DFT results

PBEsol on HSE06 bands run on Al1 As8 Ga7 (space group F-43m), free carriers (electrons) finished: DOS effective mass including valley degeneracy at 300 K = 0.072 m0, effective DOS at 300 K = 0.049 ×10¹⁹ per cm³, modeled Seebeck coefficient at a carrier concentration of 1 × 10¹⁸ cm⁻³ and 300 K = -140 uV/K, PF_max (model, 300 K) = 23 μW/(cm K²), clamped-ion dielectric permittivity ε(∞) = 10.9, static dielectric constant = 12.9